Simulation summary

Formula, Space group, Theory, Result
KIn2Ga, F-43m, r²SCAN, unit cell volume 419.4 Å³; number of atoms in the cell 16
AcAsO4, P21/c, r²SCAN, unit cell volume (24 atoms) 357.6 Å³
rubidium zinc fluoride, P63/mmc, r²SCAN, unit cell volume 160.8 Å³; number of formula units Z 2
AlIn3Ga2Te6, Cm, PBEsol, unit cell volume 642.3 Å³; number of atoms in the cell 24; volume per atom 26.76 Å³